First-principles data

Compound & Space group & System & Functional & Remark & Result & experiment \\
\hline
Ba2MnPt4Sn3 & P-4m2 & - & r2SCAN & - & states at the Fermi level per eV per atom of its element (Ba 5d) 0.50; states at the Fermi level per eV per atom of its element (Mn 3d) 0.15; states at the Fermi level per eV per atom of its element (Pt 5d) 0.27; states at the Fermi level per eV per atom of its element (Sn 5s) 0.033; states at the Fermi level per eV per atom of its element (Sn 5p) 0.64 & - \\
Zr$_5$TiIn$_4$ & P4/mmm & - & r2SCAN & - & absorption of a small sphere in water (400 to 700 nm) 14 μm²/μm³; absorption of a small sphere in water (700 to 1350 nm) 6.0 μm²/μm³ & - \\
V$_4$CrMn$_5$ & P4/mmm & - & r2SCAN & - & magnetisation 0.13 T; spin polarisation at Fermi level 14 % & - \\
Cd4MgHgBe2Te8 & Imm2 & +3.6% shear strain between [001] and [010] & PBEsol & - & mean electron effective mass 0.09 m_e & - \\
LaNi$_4$Au$_8$ & I4/mmm & - & r2SCAN & - & electrons per atom (filled shells, Au 5d) 9.7; band centre from the Fermi level (filled shells, Au 5d) -4.58 eV & - \\
Ag$_6$SiO$_4$(SeO$_4$) & I4$_1$/amd & Cr$_{Ag}$, Wyckoff position 16f (0.2, 0, 0) & r2SCAN with HSE06 band edges & further charges may be stable & unpaired electrons (charge +1) 4 & - \\
Al$_3$C$_2$ & P$\bar{3}$m1 & - & r2SCAN & - & net magnetic moment 0.00 μB/atom & - \\
SrLa$_2$Zn$_6$ & P6/mmm & - & r2SCAN & - & mean Bader basin volume (Sr) 19.3 Å³; mean Bader basin volume (La) 24.4 Å³; mean Bader basin volume (Zn) 23.6 Å³ & - \\
Zr$_3$Mn$_2$Cu & Cmmm & - & PET-OMat-S (machine-learned potential) & - & shear modulus (Hill average) 41.42 GPa; Young's modulus (Hill average) 111.4 GPa; Poisson's ratio (Hill average) 0.345; longitudinal speed of sound in a polycrystal 4.844 km/s; transverse speed of sound in a polycrystal 2.358 km/s; elastic Debye temperature 309.1 K & - \\
FeSi$_2$ (iron disilicide) & Cmce & - & DD-r2SCANH & - & computed band gap 1.21 eV & band gap 0.85 eV (β, direct, approximate) \\
CaEu(OH)$_2$Br$_2$ & P3m1 & - & r2SCAN & - & effective density of valence states at 300 K 1.1e+21 per cm³; distance to the next valence band of its spin 0.02 eV & - \\
BaYAuSe3 & C2/m & - & r2SCAN+rVV10 & - & density 6.14 g/cm³; energy above competing phases 86 meV/atom; cohesive energy 4.76 eV/atom & - \\
Au on Ga2AsP(110) & - & - & r2SCAN with HSE06 band edges & this method failed a lab check: a barrier's change between two contacts on one III–V crystal; this method failed a lab check: a barrier's change between two nitrides or other such compounds on Si or Ge & electron barrier 1.30 eV; hole barrier 0.51 eV & - \\
Zr$_3$MnPd$_4$ & P4/mmm & fixed Ti$_3$MnPd$_4$ cell & PBEsol & - & density of states within about 0.2 eV of the Fermi level 0.596 states/eV per atom & - \\
Y$_4$SbAs$_2$ & Cmcm & - & r2SCAN+rVV10 & - & volume 27.0 Å³/atom & - \\
GaAl3N4 & Cm & N migration by the vacancy mechanism, charge: -3, path: the easiest & HSE06 on a learned potential's paths & - & migration barrier 3.02 eV & - \\
MnRuAl$_{12}$ & Amm2 & - & r2SCAN & - & bulk modulus 108 GPa & - \\
BaSrMn2O6 & P63/mmc & - & r2SCAN+U & - & rms displacement along one axis at 0 K (Ba) 0.035 Å; rms displacement along one axis at 0 K (Sr) 0.042 Å; rms displacement along one axis at 0 K (Mn) 0.034 Å; rms displacement along one axis at 0 K (O) 0.057 Å & - \\
MgZnIn$_2$F$_6$ & Fm$\bar{3}$m & - & HSE06 & - & computed smallest direct gap 3.652 eV; hole mass (harmonic mean over directions) 1.375 m_e & - \\
CuIn$_2$PS$_2$ & I$\bar{4}$m2 & - & HSE06 with spin–orbit coupling & - & undoped conductivity over relaxation time (a, 600 K) 0.00034 ×10¹⁸ per Ω m s; undoped conductivity over relaxation time (a, 900 K) 0.016 ×10¹⁸ per Ω m s; undoped conductivity over relaxation time (c, 600 K) 0.00037 ×10¹⁸ per Ω m s; undoped conductivity over relaxation time (c, 900 K) 0.017 ×10¹⁸ per Ω m s & - \\
HgGeSe & C2/m & - & r2SCAN+rVV10 & - & mean Bader basin volume (Hg) 31.1 Å³; mean Bader basin volume (Ge) 20.0 Å³; mean Bader basin volume (Se) 29.5 Å³ & - \\
Tl2Ni2TeO6 & C2/m & - & r2SCAN+U shifted to the HSE06 gap & - & computed onset above band gap 0.56 eV; onset of direct absorption at 10 per μm 3.06 eV; direct absorption at 589 nm 0.00 per μm; efficiency of an ideal solar cell 0.5 μm thick by direct absorption 11.2 % & - \\
Sr$_6$Ca$_2$CoFe$_7$O$_{24}$ & Cmm2 & - & r2SCAN+U & - & nearest neighbours (Co–O) 1.81 Å; nearest neighbours (Fe–O) 1.86 Å; nearest neighbours (Ca–O) 2.64 Å; nearest neighbours (Sr–O) 2.69 Å & - \\
CsK$_2$TaTe$_4$ & I$\bar{4}$2m & - & r2SCAN+rVV10 & - & formation energy -0.94 eV/atom & - \\
Sr$_2$NiF$_6$ & P4$_2$/mnm & - & r2SCAN+U & - & electrons per atom (filled shells, Ni 3d) 8.1; band centre from the valence band top (filled shells, Ni 3d) -1.36 eV; electrons per atom (filled shells, F 2p) 5.8; band centre from the valence band top (filled shells, F 2p) -2.36 eV & - \\
Y3Cu8Zn3 & Immm & - & r2SCAN & - & permittivity at 633 nm (ε1) -12; permittivity at 633 nm (ε2) 14 & - \\
Cu$_3$NbSe$_2$S$_2$ & Cmm2 & (110)-oriented surface & r2SCAN+rVV10 & - & surface semilocal electron affinity 3.12 eV; surface semilocal ionisation energy 4.73 eV & - \\
L21 Co$_2$TiSi & - & - & r2SCAN & - & mean phonon frequency (Co) 209 cm-1; mean phonon frequency (Ti) 280 cm-1; mean phonon frequency (Si) 314 cm-1 & - \\
Ag$_5$(PO$_4$)Se & P4/nmm & Ag$_{i}$, optimal growth conditions for forming the defect & r2SCAN with HSE06 band edges & - & formation energy with Fermi level in mid gap 0.23 eV & - \\
Pd$_4$Pt$_3$Cu & C2/m & - & r2SCAN & - & field gradient Vzz (Cu) 0.49 ×10²¹ V/m²; field gradient's asymmetry (Cu) 0.53; quadrupole coupling size (Cu) 2.59 MHz; highest NQR line (Cu) 1.35 MHz & - \\
Mg$_2$Cd$_2$Zn$_3$S$_7$ & P1 & neutral Mg$_{i}$, 28-atom host supercell, chemical potentials taken from the elemental phases & r2SCAN & - & formation energy 1.56 eV & - \\
TlNdP2S7 & P21/c & - & r2SCAN+rVV10 & - & formation energy -0.90 eV/atom & - \\